First-principles data

Sr3SnSe4 (space group P4/mmm), holes; r²SCAN + spin-orbit coupling (remark: The undoped crystal's own electrons and holes change the coefficient by 10 μV/K or more up to 10¹⁸ per cm³ at 900 K, and the second set's often at heavier doping and lower temperature too. Those values hang on the gap, and on giving electrons and holes the same relaxation time. r2SCAN usually makes a gap too narrow. HSE06 gives these bands a gap of 0.96 eV); (PF/τ)_max (900 K, abs(S) ≥ 100 μV/K): 22 ×10¹⁰ W/(m K² s)
beta-lithium metatitanate, electrons in the conduction band; r²SCAN + spin-orbit coupling; maximum PF/τ at 300 K: 13 ×10¹⁰ W/(m K² s); maximum PF/τ at 600 K: 21 ×10¹⁰ W/(m K² s); maximum PF/τ at 900 K: 24 ×10¹⁰ W/(m K² s)
N4 Si1 Sn1 Zn2 (space group No. 82), electrons in the conduction band; r²SCAN + spin-orbit coupling; maximum PF/τ at 300 K: 1.9 ×10¹⁰ W/(m K² s); maximum PF/τ at 600 K: 5.1 ×10¹⁰ W/(m K² s); maximum PF/τ at 900 K: 9.2 ×10¹⁰ W/(m K² s)
alpha-selenium dioxide, p-type conduction; r²SCAN + spin-orbit coupling; maximum PF/τ at 300 K: 11 ×10¹⁰ W/(m K² s); maximum PF/τ at 600 K: 25 ×10¹⁰ W/(m K² s)
Ba4 Bi3 O12 Sb1 (space group No. 12), electrons in the conduction band; r²SCAN + spin-orbit coupling (remark: The undoped crystal's own electrons and holes change the coefficient by 10 μV/K or more up to 10¹⁸ per cm³ at 900 K, and the second set's often at heavier doping and lower temperature too. Those values hang on the gap, and on giving electrons and holes the same relaxation time. r2SCAN usually makes a gap too narrow. HSE06 gives these bands a gap of 1.33 eV); (PF/τ)_max (300 K, abs(S) ≥ 100 μV/K): 8.2 ×10¹⁰ W/(m K² s)
lithium hexafluorogermanate (Li2GeF6) (space group No. 136), electrons in the conduction band; r²SCAN + spin-orbit coupling; maximum PF/τ at 600 K: 10 ×10¹⁰ W/(m K² s); maximum PF/τ at 900 K: 17 ×10¹⁰ W/(m K² s)
Ag2 Cd1 S1 Se3 Sn1 (space group No. 8), p-type conduction; HSE06 + spin-orbit coupling; (PF/τ)_max (300 K, abs(S) ≥ 100 μV/K): 6.9 ×10¹⁰ W/(m K² s)
Na4P2S6 (space group C2/m), electrons; r²SCAN + spin-orbit coupling; maximum PF/τ at 300 K: 6.2 ×10¹⁰ W/(m K² s); maximum PF/τ at 600 K: 16 ×10¹⁰ W/(m K² s); maximum PF/τ at 900 K: 23 ×10¹⁰ W/(m K² s)
Ag2 Ba1 Se4 Si1 (space group No. 121), electrons in the conduction band; r²SCAN + spin-orbit coupling (remark: The undoped crystal's own electrons and holes change the coefficient by 10 μV/K or more up to 10¹⁸ per cm³ at 900 K, and the second set's often at heavier doping and lower temperature too. Those values hang on the gap, and on giving electrons and holes the same relaxation time. r2SCAN usually makes a gap too narrow. HSE06 gives these bands a gap of 1.21 eV); maximum PF/τ at 300 K: 1.8 ×10¹⁰ W/(m K² s); maximum PF/τ at 600 K: 5.0 ×10¹⁰ W/(m K² s); maximum PF/τ at 900 K: 9.2 ×10¹⁰ W/(m K² s)
tungsten digermanide (WGe2) (space group No. 139), p-type conduction; r²SCAN + spin-orbit coupling (remark: The undoped crystal's own electrons and holes change the coefficient by 10 μV/K or more up to 10²¹ per cm³ at 300 K, up to 10²¹ at 600 K and up to 10²¹ at 900 K, and the second set's often at heavier doping and lower temperature too. Those values, of which some even have their sign reversed, hang on the overlap, and on giving electrons and holes the same relaxation time. HSE06 gives these bands no gap); maximum PF/τ at 300 K: 1.7 ×10¹⁰ W/(m K² s); maximum PF/τ at 600 K: 1.2 ×10¹⁰ W/(m K² s); maximum PF/τ at 900 K: 0.14 ×10¹⁰ W/(m K² s)
Ag2 S2 Se2 Si1 Sr1 (space group No. 5), electrons in the conduction band; HSE06 + spin-orbit coupling; (PF/τ)_max (600 K, abs(S) ≥ 100 μV/K): 5.9 ×10¹⁰ W/(m K² s); (PF/τ)_max (900 K, abs(S) ≥ 100 μV/K): 12 ×10¹⁰ W/(m K² s)
Ga2 S1 Se2 (space group No. 9), p-type conduction; HSE06 + spin-orbit coupling; (PF/τ)_max (300 K, abs(S) ≥ 100 μV/K): 5.6 ×10¹⁰ W/(m K² s)
Ag1 Cu2 P1 Se4 (space group No. 121), p-type conduction; HSE06 + spin-orbit coupling; (PF/τ)_max (300 K, abs(S) ≥ 100 μV/K): 15 ×10¹⁰ W/(m K² s)
Nb1 O6 Sc1 Sn1 (space group No. 102), p-type conduction; r²SCAN + spin-orbit coupling; maximum PF/τ at 300 K: 5.6 ×10¹⁰ W/(m K² s); maximum PF/τ at 600 K: 14 ×10¹⁰ W/(m K² s); maximum PF/τ at 900 K: 23 ×10¹⁰ W/(m K² s)
pyrostilpnite (silver thioantimonite), electrons in the conduction band; r²SCAN + spin-orbit coupling; maximum PF/τ at 300 K: 16 ×10¹⁰ W/(m K² s); maximum PF/τ at 600 K: 34 ×10¹⁰ W/(m K² s); maximum PF/τ at 900 K: 41 ×10¹⁰ W/(m K² s)
O6 Te2 Ti1 (space group No. 14), electrons in the conduction band; HSE06 + spin-orbit coupling; (PF/τ)_max (300 K, abs(S) ≥ 100 μV/K): 6.4 ×10¹⁰ W/(m K² s)
Hf2ZrNi4Bi2Sb2 (space group I-42m), electrons; r²SCAN + spin-orbit coupling (remark: The undoped crystal's own electrons and holes change the coefficient by 10 μV/K or more up to 10¹⁸ per cm³ at 600 K and up to 10¹⁹ at 900 K, and the second set's often at heavier doping and lower temperature too. Those values hang on the gap, and on giving electrons and holes the same relaxation time. HSE06 gives these bands a gap of 0.61 eV); maximum PF/τ at 300 K: 13 ×10¹⁰ W/(m K² s); maximum PF/τ at 600 K: 43 ×10¹⁰ W/(m K² s); maximum PF/τ at 900 K: 74 ×10¹⁰ W/(m K² s)
Ba1 Bi2 Ca1 Mg1 (space group No. 36), p-type conduction; HSE06 + spin-orbit coupling; maximum PF/τ at 300 K: 1.8 ×10¹⁰ W/(m K² s); maximum PF/τ at 600 K: 6.7 ×10¹⁰ W/(m K² s); maximum PF/τ at 900 K: 13 ×10¹⁰ W/(m K² s)
CsPbF3 (space group R3c), electrons; r²SCAN + spin-orbit coupling; maximum PF/τ at 300 K: 3.3 ×10¹⁰ W/(m K² s); maximum PF/τ at 600 K: 8.1 ×10¹⁰ W/(m K² s); maximum PF/τ at 900 K: 14 ×10¹⁰ W/(m K² s)
AgAl5Se8 (space group P-42m), holes; r²SCAN + spin-orbit coupling; maximum PF/τ at 300 K: 18 ×10¹⁰ W/(m K² s); maximum PF/τ at 600 K: 35 ×10¹⁰ W/(m K² s); maximum PF/τ at 900 K: 49 ×10¹⁰ W/(m K² s)
NaAlO2 (space group Pna21), electrons; r²SCAN + spin-orbit coupling; maximum PF/τ at 300 K: 2.8 ×10¹⁰ W/(m K² s); maximum PF/τ at 600 K: 7.7 ×10¹⁰ W/(m K² s); maximum PF/τ at 900 K: 14 ×10¹⁰ W/(m K² s)
strontium zirconate (SrZrO3) (space group No. 74), electrons in the conduction band; r²SCAN + spin-orbit coupling; (PF/τ)_max (300 K, abs(S) ≥ 100 μV/K): 5.3 ×10¹⁰ W/(m K² s); (PF/τ)_max (600 K, abs(S) ≥ 100 μV/K): 33 ×10¹⁰ W/(m K² s)
Ba4 O3 (space group No. 215), electrons in the conduction band; r²SCAN + spin-orbit coupling (remark: The undoped crystal's own electrons and holes change the coefficient by 10 μV/K or more up to 10¹⁸ per cm³ at 300 K, up to 10¹⁹ at 600 K and up to 10²⁰ at 900 K, and the second set's often at heavier doping and lower temperature too. Those values hang on the gap, and on giving electrons and holes the same relaxation time. r2SCAN usually makes a gap too narrow. HSE06 gives these bands a gap of 0.46 eV); maximum PF/τ at 300 K: 24 ×10¹⁰ W/(m K² s); maximum PF/τ at 600 K: 45 ×10¹⁰ W/(m K² s); maximum PF/τ at 900 K: 51 ×10¹⁰ W/(m K² s)
Be1 Sb2 Si1 (space group No. 122), p-type conduction; HSE06 + spin-orbit coupling; maximum PF/τ at 300 K: 4.8 ×10¹⁰ W/(m K² s); maximum PF/τ at 600 K: 17 ×10¹⁰ W/(m K² s); maximum PF/τ at 900 K: 37 ×10¹⁰ W/(m K² s)